First-principles data

r²SCAN+rVV10 run on CaAs in #189 finished: As–As nearest-neighbor distance = 2.50 Å, minimum Ca–As interatomic distance = 2.97 Å
r²SCAN+rVV10 run on Cs₃ZnBr₅ in #140 finished: hole effective mass in the ab plane = 3.8 m0, mh* (∥ c) = 8.1 m0
r²SCAN+U run on Sr₂CoTiO₆ in #123 finished: CIELAB lightness = 61, CIELAB a* = -4, CIELAB yellow-blue coordinate b* = 23, colour coordinate C* (CIELAB) = 24
r2SCAN run on Sr3CaCu2O6 in Cm finished: √⟨u_a²⟩ of Sr at 298 K = 0.068 Å, RMS atomic displacement (Sr, b axis, 298 K) = 0.075 Å, root-mean-square displacement of strontium along the c axis at 298 K = 0.073 Å, √⟨u_a²⟩ of Ca at 298 K = 0.075 Å, RMS atomic displacement (Ca, b axis, 298 K) = 0.090 Å, root-mean-square displacement of calcium along the c axis at 298 K = 0.081 Å
r²SCAN with spin–orbit coupling run on CrRhIr₆ in #123 finished: orbital moment μL of Cr for spins parallel to the c axis = 0.057 Bohr magnetons, orbital moment of Cr for a-axis magnetisation = 0.072 Bohr magnetons
HSE06 run on BaSr₄N₂O₂ in #12 finished: lowest optical phonon frequency at Γ (imaginary shown as negative) = -62.90 cm^-1
r2SCAN run on Ba₂CuWO₆ (101) surface in #139, terminated by half a layer of Cu, with BaO₂ beneath finished: calculated electronic band gap of the surface = 0.55 eV
r²SCAN+U run on NaSr₂UF₈ in #139 finished: magnitude of e²qQ/h at the Sr site = 4.83 MHz, highest zero-field quadrupole resonance frequency of the Sr nuclei = 0.805 MHz, electric field gradient Vzz at F = 1.48 ×10²¹ V/m², fluorine electric field gradient (EFG) asymmetry parameter = 0.06
r2SCAN run on Zn2SnSiN4 in Pmn21 finished: calculated density = 5.90 g/cm³, energy above the lowest-energy combination of other phases = 21 meV/atom, cohesive energy of the solid = 4.26 eV per atom
SevenNet-0 (machine-learned potential) run on CsCuC₂ in #123 finished: mean atomic volume = 29.0 Å³/atom
a learned potential run on amorphous Y45Si43Mg12 oxide finished: mass density (ρ) = 3.851 g/cm³, atomic density = 75.573 atoms/nm³, average coordination number of the cations = 5.323
r²SCAN+U run on RbLiPuBr5 in C2/c finished: calculated band gap = 1.94 eV
PBEsol run on L12 Co₃Pd finished: Debye temperature from elastic constants = 481.3 K
r²SCAN+rVV10 run on GeS in Pmma finished: exfoliation energy = 9.5 meV/Å², exfoliation energy per atom = 33 meV/atom, exfoliation energy relative to a lower-energy bulk stacking = 15.4 meV/Å², single-layer ionization energy (IE) = 5.23 eV
r2SCAN run on InAlN2 in Pna21, neutral In vacancy finished: change in total supercell magnetisation on introducing a vacancy = 3 Bohr magnetons
r2SCAN run on O'3-sodium nickel oxide finished: formation energy from the elements = -1.40 eV per atom
r2SCAN run on Hf₄ZnC₃ in #194 finished: ħω_p (intraband, unscreened) = 3.41 eV, lowest of the three principal unscreened plasma energies = 1.81 eV, lowest-energy plasmon = 17.66 eV, plasmonic FOM (−Re ε/Im ε) at 633 nm = 0.10, solar absorptivity of the opaque material = 48 %, visible light transmission (VLT) through a 10 nm film = 43 %
r2SCAN run on Ca2InAlO5 in Cmc21 finished: average atomic basin volume of calcium from Bader analysis = 11.6 Å³, average atomic basin volume of indium from Bader analysis = 11.6 Å³, average atomic basin volume of aluminum from Bader analysis = 3.4 Å³, average atomic basin volume of oxygen from Bader analysis = 14.1 Å³
r2SCAN run on Y₂NiInGe₅ (102) surface in #38, no spin finished: specific surface energy = 1.04 J/m²
r²SCAN+rVV10 run on Pb0.733Rh0.267Se in Fm-3m, random alloy (remark: The cell didn't keep the structure that is given, since its atoms moved up to 1.4 Å from their sites and it was strained by 7%, so its values are those of a distorted form) finished: heat of mixing = 74.4 meV/atom, alloy interaction parameter = 0.760 eV per shared site, net spin magnetic moment per atom = 0.03 μB/atom, calculated density = 8.33 g/cm³, V/V_Vegard − 1 = 2.6 %
r²SCAN+U run on Ti(SO₃)₂ (titanium(IV) sulfite) in #14, at 300 K finished: CV = 2.16 MJ/(m³ K)
r2SCAN run on Ca₂CrN₂ in #12 finished: mean-field ordering temperature = 403 K, magnon band width = 161 meV, maximum magnon propagation speed = 45 km s⁻¹
r²SCAN+rVV10 run on Cd4ZnTe5 in R3m finished: average atomic basin volume of cadmium from Bader analysis = 24.3 Å³, average atomic basin volume of zinc from Bader analysis = 18.2 Å³, average atomic basin volume of tellurium from Bader analysis = 43.6 Å³
r²SCAN+rVV10 run on Rb₂LiVSe₄ in #70 finished: electric field gradient Vzz at Rb = 1.69 ×10²¹ V/m², rubidium electric field gradient (EFG) asymmetry parameter = 0.06, magnitude of e²qQ/h at the Rb site = 5.44 MHz, highest zero-field quadrupole resonance frequency of the Rb nuclei = 2.72 MHz, electric field gradient Vzz at Li = -0.051 ×10²¹ V/m², lithium electric field gradient (EFG) asymmetry parameter = 0.41
r2SCAN run on Zn₂InGa₉ in #191 finished: density of states at the Fermi energy = 0.35 per eV per atom
r²SCAN+rVV10 run on Rb3LaAc2Se6 in C2/m finished: minimum La–Se interatomic distance = 3.04 Å, minimum Ac–Se interatomic distance = 3.11 Å, minimum Rb–Se interatomic distance = 3.46 Å
r²SCAN+rVV10 run on GaP(110) [F4̄3m]/Ga₂AsP(112) [P4̄m2] [zincblende (110)], fit 2 finished: interfacial work of separation = 1.99 J/m², distance between the closest film and substrate atoms = 2.36 Å, interfacial dipole step Δ_dip = 0.03 eV
HSE06 with spin–orbit coupling run on GaTe (gallium telluride) in #160, p-type carriers finished: Seebeck coefficient at 600 K and a carrier concentration of 1e+18 cm⁻³ = 448 μV/K, Seebeck coefficient at 600 K and a carrier concentration of 1e+19 cm⁻³ = 256 μV/K, Seebeck coefficient at 600 K and a carrier concentration of 1e+20 cm⁻³ = 101 μV/K
r2SCAN run on Zr5Pb3Se in P63/mcm finished: average on-site IFC (Zr) = 130 N/m, average on-site IFC (Pb) = 139 N/m, average on-site IFC (Se) = 144 N/m
r2SCAN run on SrPb₂CdF₈ in #47 finished: mean atomic volume = 15.9 Å³/atom
r²SCAN+rVV10 run on Hg(SeH)Br in #8 finished: electron band mass = 0.25 m0
r2SCAN run on Ba₂ZrTeO₆ in #160 finished: calculated density = 6.27 g/cm³, cohesive energy of the solid = 5.60 eV per atom